We ran DFT-HSE06 on NNb2Zr in No. 129 and found that its wavenumber of the lowest-lying optical phonon at the Brillouin zone centre (negative if imaginary) is 85.52 cm⁻¹.
We ran DFT-r2SCAN on Re2CoGa in F-43m (on the lattice of Mn2CoGa) and found that its wavenumber of the lowest-lying optical phonon at the Brillouin zone centre (negative if imaginary) is 176.7 cm⁻¹.
We ran DFT-r2SCAN on BaCo2F6 in No. 162 (+1.6% uniaxial strain parallel to [11-20]) and found that its wavenumber of the lowest-lying optical phonon at the Brillouin zone centre (negative if imaginary) is 70.19 cm⁻¹.
When Mo2S2SeTe in P3m1 is calculated with r²SCAN+rVV10, the wavenumber of the lowest-lying optical phonon at the Brillouin zone centre (negative if imaginary) is 24.36 cm⁻¹.
When C3SiTiV in No. 156 (under 6 GPa) is calculated with HISS, the wavenumber of the lowest-lying optical phonon at the Brillouin zone centre (negative if imaginary) is 114.5 cm⁻¹.
We ran EAM (force field) on AlCuTi2 in No. 47 (remark: doubtful: it relaxed to a cell whose proportions differ from the given one's by over 8%) and found that its wavenumber of the lowest-lying optical phonon at the Brillouin zone centre (negative if imaginary) is 106.2 cm⁻¹.
When Co2LiSi in No. 225 (cell parameters taken from MnCo2Si) is calculated with DFT-r2SCAN, the wavenumber of the lowest-lying optical phonon at the Brillouin zone centre (negative if imaginary) is 229.6 cm⁻¹.
When Pb3Sn2Te6Zn in No. 38 (cell parameters taken from Pb3CdSn2Te6) is calculated with DFT-PBEsol, the wavenumber of the lowest-lying optical phonon at the Brillouin zone centre (negative if imaginary) is -89.68 cm⁻¹.
When L12 AgCu3 is calculated with DFT-PBEsol, the wavenumber of the lowest-lying optical phonon at the Brillouin zone centre (negative if imaginary) is 133.9 cm⁻¹.
We ran DFT-PBEsol on Ruddlesden-Popper Ba2SnO4 in I4/mmm (-1.6% biaxial strain in the (001) plane) and found that its wavenumber of the lowest-lying optical phonon at the Brillouin zone centre (negative if imaginary) is 91.56 cm⁻¹, its one-third of the trace of the high-frequency dielectric tensor is 4.388, its polarization-averaged long-wavelength refractive index is 2.095 and its double refraction (ne − no) is 0.034.
We ran DFT-PBEsol on BaSrCdAs2 in Cmc21 (-3% biaxial strain in the (001) plane, other dimensions held) and found that its wavenumber of the lowest-lying optical phonon at the Brillouin zone centre (negative if imaginary) is 63.09 cm⁻¹.
When Cr2La2O3Se2 in No. 139 (cell parameters taken from La2Cr2O3S2) is calculated with DFT-PBEsol, the wavenumber of the lowest-lying optical phonon at the Brillouin zone centre (negative if imaginary) is -181.8 cm⁻¹.
When CsCuK4O2Se in No. 123 (+0.75% uniaxial strain parallel to [001]) is calculated with DFT-r2SCAN, the wavenumber of the lowest-lying optical phonon at the Brillouin zone centre (negative if imaginary) is 51.56 cm⁻¹, the one-third of the trace of the high-frequency dielectric tensor is 3.192 and the polarization-averaged long-wavelength refractive index is 1.787.
We ran PET-OMat-S (machine-learned potential) on GaY3Zn2 in No. 123 and found that its wavenumber of the lowest-lying optical phonon at the Brillouin zone centre (negative if imaginary) is 79.93 cm⁻¹.
We ran SevenNet-0 (machine-learned potential) on CdO3Sn in No. 63 and found that its wavenumber of the lowest-lying optical phonon at the Brillouin zone centre (negative if imaginary) is 62.74 cm⁻¹.
When NiCo3GeSi3 in R3 is calculated with DFT-PBEsol, the wavenumber of the lowest-lying optical phonon at the Brillouin zone centre (negative if imaginary) is 170.5 cm⁻¹.